r2SCAN+U predicts that BiCoSeO6 (P-31c) (remark: without LO-TO splitting) has a top optical phonon of 723 cm⁻¹.